First-principles data

According to r2SCAN, MoTc3Al2B4 (No. 63) has a unit cell volume (40 atoms) of 415.6 Å³ and a volume per atom of 10.39 Å³.

According to PBEsol, PbCdSTe (R3m) has a conventional cell volume (hexagonal axes, Z = 6) of 629.0 Å³.

At the PBEsol level, ScTaN2O (No. 26) shows a cell volume V of 118.8 Å³ and a number of formula units Z of 2.

At the MACE-MPA-0 (machine-learned potential) level, BaAg4 (No. 69) shows a unit cell volume of 521.7 Å³ and a number of formula units Z of 4.

At the PET-MAD-S 1.6 (machine-learned potential) level, La2Au2Cu3Pt (No. 8) shows a cell volume V of 314.9 Å³ and a number of formula units Z of 2.

At the r2SCAN level, La2Ni3AgAs4 (No. 115) shows a cell volume V (Z = 1) of 180.8 Å³.

According to LDA, Ca3Al2Se6 (R3) has a unit cell volume (hexagonal axes) of 868.6 Å³ and a number of formula units Z of 3.

At the HSE06 level, Ag2HgSnSe2Te2 (No. 42) shows a unit cell volume of 997.8 Å³, a number of formula units Z of 4 and a volume per atom of 31.18 Å³.

According to PET-MAD-S 1.6 (machine-learned potential), SrMg2Pt (R3m) has a cell volume V (hexagonal axes) of 316.6 Å³ and a number of atoms in the cell of 12.

At the r2SCAN level, VIrSi (No. 216) shows a unit cell volume of 186.8 Å³ and a number of atoms in the cell of 12.

At the PET-OMat-S (machine-learned potential) level, Cs2Co3N2S (No. 191) shows a unit cell volume (Z = 1) of 224.5 Å³.

At the r2SCAN level, LaCoRuGe2 (No. 119) shows a unit cell volume of 179.7 Å³ and a number of atoms in the cell of 10.

According to PBE, HfZrGe2O8 (C222) has a conventional cell volume of 305.3 Å³ and a number of formula units Z of 2.

At the r2SCAN+U level, Li2Ba2PuO6 (R-3m) shows a unit cell volume (hexagonal axes, 33 atoms) of 484.1 Å³ and a volume per atom of 14.67 Å³.

At the PBEsol level, ZnSnN2 (zinc tin nitride) (No. 160) shows a unit cell volume (hexagonal axes, 12 atoms) of 162.4 Å³.

According to SevenNet-0 (machine-learned potential), Nb2Pd2Pt (No. 63) has a volume of the conventional unit cell of 331.2 Å³, a number of formula units Z of 4 and a volume per atom of 16.56 Å³.

According to r2SCAN+rVV10, In3GaP4 (No. 215) has a unit cell volume of 192.3 Å³ and a number of formula units Z of 1.

According to HSE06, GaAl3As3Sb (P3m1) has a volume of the unit cell of 195.8 Å³, a number of formula units Z of 1 and a volume per atom of 24.47 Å³.

According to PET-OMat-S (machine-learned potential), Sc5HfAg4 (No. 123) has a unit-cell volume of 208.5 Å³ and a number of formula units Z of 1.

At the HSE06+D3 level, hcp argon (No. 194) shows a cell volume V (2 atoms) of 85.79 Å³.

At the r2SCAN level, LiAg3 (No. 194) shows a volume of the conventional unit cell of 132.8 Å³ and a number of atoms in the cell of 8.

According to r2SCAN, Y2PdAg (Fm-3m) has a cell volume V (16 atoms) of 361.3 Å³ and a volume per atom of 22.58 Å³.

At the r2SCAN level, Mg3Al6Si2C8 (No. 14) shows a volume of the unit cell of 840.6 Å³ and a number of formula units Z of 4.

At the r2SCAN level, LaAl2 (lanthanum dialuminide) (No. 141) shows a cell volume (Z = 4) of 308.4 Å³.

At the r2SCAN level, π-yttrium borate shows a volume of the conventional unit cell (60 atoms) of 653.4 Å³.

At the r2SCAN+rVV10 level, Rb2WCl6 (No. 139) shows a unit cell volume of 485.3 Å³, a number of atoms in the cell of 18 and a volume per atom of 26.96 Å³.

According to r2SCAN, Zn2Hg3Te5 (No. 119) has a unit cell volume (20 atoms) of 652.1 Å³.

According to r2SCAN+U, BaCeO2Cl (No. 99) has a volume of the unit cell (Z = 1) of 125.9 Å³.

According to PBEsol, SrNi2As2 (No. 139) has a cell volume of 171.2 Å³, a number of atoms in the cell of 10 and a volume per atom of 17.12 Å³.

According to PBE, PbFCl-type gadolinium oxybromide (No. 129) has a unit-cell volume (6 atoms) of 142.6 Å³.

At the GFN1-xTB (tight binding) level, In2PAs (No. 115) shows a unit cell volume of 109.0 Å³ and a number of formula units Z of 1.

At the r2SCAN+rVV10 level, MoGeAs (No. 12) shows a cell volume V (Z = 4) of 200.5 Å³.